Computed values

DFT-r2SCAN gives orthorhombic Cu1 Mg1 Se3 Y1 [Cmcm] a formation energy per atom of -1.34 eV/atom.
DFT-HSE06 gives tetragonal ordered Mg2LaAl0.5In0.5O [I4/mmm] a formation energy per atom of -1.11 eV/atom.
DFT-r2SCAN predicts that Ag3ClF3 [P-1] has a formation energy per atom of -1.07 eV/atom.
DFT-r2SCAN predicts that trigonal Co9 Ni3 Sc1 Sn9 Zr8 [P31m] has a formation energy per atom of -0.50 eV/atom.
r²SCAN+U gives Mn3V2Si3O12 [P-1] a formation energy per atom of -2.66 eV/atom.
DFT-r2SCAN predicts that Cu2Au7Al2 [Immm] has a formation energy per atom of -0.15 eV/atom.
DFT-r2SCAN predicts that trigonal Li6 P1 Zn2 [P-3m1] has a formation energy per atom of -0.42 eV/atom.
DFT-HSE06 predicts that trigonal Mo1 Nb2 Se3 Te3 [P3m1] (remark: doubtful: it includes the strain energy of another functional's geometry) has a formation energy per atom of -0.58 eV/atom.
DFT-r2SCAN gives tetragonal Ag3 Rh1 Y4 [P4/mmm] a formation energy per atom of -0.45 eV/atom.
DFT-r2SCAN gives rhombohedral Bi3 Cs2 Sb1 [R-3m] a formation energy per atom of -0.39 eV/atom.
DFT-PBEsol gives CrB-type YGe [Cmcm] a formation energy per atom of -0.98 eV/atom.
DFT (LDA) predicts that rhombohedral YC3O6H3 [R3m] (remark: doubtful: it includes the strain energy of another functional's geometry) has a formation energy per atom of -1.67 eV/atom.